DFT results

W₃TeO₁₂ [P1, no. 1], temperature: 300; PBEsol; κL in the highest-conductivity direction (BTE, PBEsol, 300 K) 9.91 W/(m·K); orientation-averaged κph at 300 K with all elements monoisotopic, from PBEsol Boltzmann transport 9.03 W/(m·K); relative contribution of four-phonon processes to the scattering of heat-carrying modes at 300 K, from the Boltzmann transport equation with the PBEsol functional 5.5 %; mean free path at which the normalised cumulative κph reaches 0.5 at 300 K in PBEsol BTE calculations 22.2 nm; κL along a at 300 K (PBEsol, phonon BTE) 8.81 W/(m·K); κL along b at 300 K (BTE, PBEsol) 9.67 W/(m·K)
I-43m Li3NbO4(110) on Fddd InOF(101); r2SCAN+rVV10 with HSE06 band edges; VBO (Li₃NbO₄ relative to InOF) 1.07 eV; CBO (Li₃NbO₄ relative to InOF) 3.41 eV
Au₂SbSe [Cm, no. 8]; r²SCAN; G 13.9 GPa; tensile modulus 36.7 GPa; Poisson ratio 0.32; density 10.2 g cm⁻³; bulk modulus 27.1 GPa; Ranganathan–Ostoja-Starzewski anisotropy index 5.6
LaYTl2S4 [P2/m], +0.8% biaxial strain in the (001) plane; PBEsol (remark: without LO-TO splitting); ω_max(Γ) 258 1/cm